Calculated properties

- C-type AlP3O9: DFT (r2SCAN) total spin moment per formula unit 0.00 μB
- SbNF10 (P4/n, #85): r²SCAN+rVV10 total spin moment per formula unit 0.00 μB
- SnNb2Te4 (P2_1/c, #14): r²SCAN+rVV10 total spin moment per formula unit 0.00 μB
- Na2LiPO4 (Cmc2_1, #36): DFT (r2SCAN) total spin moment per formula unit 0.00 μB